Simulation summary

compound  space group  system  theory  remark  result
RbNaNiAs₂  Cmcm  -  r2SCAN shifted to the HSE06 gap  -  refractive index n along [100] at λ = 589 nm 3.90; b-axis refractive index at 589 nm 3.77; real part of the refractive index for E ∥ c at 589 nm 4.85
La₂MgCSb  P4/mmm  antimony-121 Mössbauer spectra  r2SCAN  -  δIS (Sb, rel. to InSb) 1.14 mm/s; electric quadrupole interaction parameter eQV_zz for antimony 5.56 mm/s; EFG tensor eigenvalue Vzz for Sb -12.7 ×10²¹ V/m²; Sb-site field-gradient asymmetry parameter 0.00
Tl₂Cu₂I₅  C2/m  -  r2SCAN+rVV10  -  calculated band gap in the presence of spin-orbit coupling 0.00 eV
TiNbCo₅Al  P4/mmm  Vac(Nb)⁰ defect, 32-atom cell, from the pure elements  SOGGA11  doubtful: it includes the strain energy of another functional's geometry  energy of formation 3.0 eV
Na₂Li₃FeO₄  Pnnm  at 300 K  r2SCAN+U  -  lattice thermal conductivity along the a axis 2.6 W/m-K; lattice contribution to the b-axis thermal conductivity 2.4 W/m-K; phonon thermal conductivity parallel to c 2.9 W/m-K
KNa₂SbF₆  R3  -  r2SCAN shifted to the HSE06 gap  -  ordinary refractive index at 589 nm 1.55; real part of the refractive index for E ∥ c at 589 nm 1.51
Cd5Se3Te2  Imm2  -  PBEsol  without LO-TO splitting  highest phonon wavenumber at q = 0 (without LO–TO splitting) 188 cm^-1
Y₃Sb₂P  P3̄m1  -  r2SCAN+rVV10  -  average volume per atom 27 Å3/atom
Sr8NiAu2  C2/m  -  r2SCAN  -  DOS at the Fermi level (SOC included) 0.66 per eV per atom
Ga₂HfS₄  P3m1  -  a fit to the RPA's screening (on r2SCAN's bands)  -  inverse range of the dielectric screening 1.26 Å⁻¹
Mo₄C₂SiGe  P6̄m2  -  PET-OMat-S (machine-learned potential)  -  formation energy -0.1 eV/atom
(SiO₂)₀.₈₂₄(P₂O₅)₀.₁₇₆ glass  -  -  r2SCAN  a learned potential made the glass  static relative permittivity 4.365